DFT results

compound & symmetry & theory & remark & result \\
\hline
AsB$_2$S & P$\bar{3}$m1 & r2SCAN+rVV10 & - & total spin moment per formula unit 0.00 μB \\
Ca$_8$F$_{48}$Pt$_7$V & R$\bar{3}$ & r2SCAN0 & the magnetic order is undecided & total spin moment 1.00 μB per formula unit \\
ZnTiN2 & P3m1 & DFT-r2SCAN & - & magnetic moment per formula unit 0.00 μB \\
Na3MgO(PO4) & Pna21 & DFT-r2SCAN & - & M$_{tot}$ per f.u. 0.00 μB \\
CrPt$_5$ & P4/mmm & PBEsol+SOC & doubtful: the run may have ended in a false, metastable or unconverged electronic or spin state & magnetic moment 0.43 μB per formula unit \\
Li4Ni3Ti3O7(TeO6)(TeO3) & Cm & DFT-r2SCAN & - & magnetic moment 0.00 μB/formula unit \\
Sr2MnSi2O7 & P-421m & DFT-r2SCAN & - & total spin moment 0.00 μB per formula unit \\
Ge$_3$SnSr & R$\bar{3}$m & r2SCAN+rVV10 & - & magnetic moment 0.00 μB per formula unit \\
Bi2MgTiO6 & R3 & r2SCAN+rVV10 & - & total spin moment 0.00 μB/formula unit \\
Hf2Ti3Co2Pd13 & P4/mmm & DFT-r2SCAN & the magnetic order is undecided & magnetic moment 1.32 μB/formula unit \\
B$_2$FeNb$_2$ & P4/mbm & PBEsol+SOC & other calculations of this phase find no net moment & net moment per formula unit 1.70 μB \\
As₂CeCo₂ & I4/mmm & DFT-r2SCAN & the magnetic order is undecided & magnetic moment 1.46 μB per formula unit \\
Co$_2$CuIn$_2$ & R3m & DFT-PBEsol & doubtful; another spin order may be lower & total spin moment per formula unit 2.05 μB \\
AuBi$_2$GdO$_6$ & P2/m & DFT-r2SCAN & - & total spin moment per formula unit 0.00 μB \\
FeCo2Si2 & Pmma & DFT-PBEsol & other calculations of this phase find no net moment & magnetic moment 2.21 μB/formula unit \\
CsNb10P5S10 & Amm2 & r2SCAN+rVV10 & - & magnetic moment 0.00 μB per formula unit \\
B$_2$NbO$_8$Ta & I$\bar{4}$m2 & DFT-r2SCAN & - & total magnetic moment per formula unit 0.00 μB \\
O$_3$PrSm & P2/m & DFT-HSE06 & another spin order may be lower & total spin moment 7.0 μB/formula unit \\
Ag$_2$Mn$_2$Se$_6$Ti & P$\bar{3}$1m & DFT-r2SCAN & another spin order may be lower & total magnetic moment per formula unit 8.00 μB \\
Cl$_3$LiSn & R3c & DFT-r2SCAN & - & M$_{tot}$ per f.u. 0.00 μB \\
CaO$_{16}$Sb$_8$Zn$_3$ & P2 & r2SCAN+rVV10 & - & magnetic moment per formula unit 0.00 μB \\
PbRuO3 & Pm-3m & LDA (VWN) & another spin order may be lower & total magnetic moment per formula unit 1.12 μB \\
Cr$_{18}$Ta$_7$Ti$_3$V$_2$ & R3m & DFT-r2SCAN & - & total magnetic moment 0.00 μB/formula unit \\
CdLi$_5$SbSn & R3m & r2SCAN+rVV10 & - & total spin moment per formula unit 0.00 μB \\